Simulation summary

Task: estimate the DFT (PBEsol) result for Li$_{4}$BaSb$_{2}$ [#166].
Answer: incompressibility 31 GPa

Task: estimate the DFT (PBEsol) result for ZrInAl [I41/amd].
Answer: incompressibility 102 GPa

Q: What does DFT (PBEsol) give for Ca2BeSbBi [Cmc21]?
A: The incompressibility is 41 GPa.

Task: estimate the r2SCAN meta-GGA result for Ca$_{2}$Cu$_{4}$ZnGe$_{3}$ [#115].
Answer: incompressibility 86 GPa